Computed values

crystal, symmetry, method, colour CIELAB (L*), colour CIELAB (a*), colour CIELAB (b*), colour CIELAB (C*)
YPd14Bi, "P4/mmm, tetragonal", r2SCAN meta-GGA, 81, 0.00, 5, 5
Ti5Ni6Zn, "Immm, orthorhombic", r2SCAN meta-GGA, 73, -2, -6, 6
Zr3PdPt2Zn3, "P-62m, hexagonal", r2SCAN meta-GGA, 80, -1, 4, 4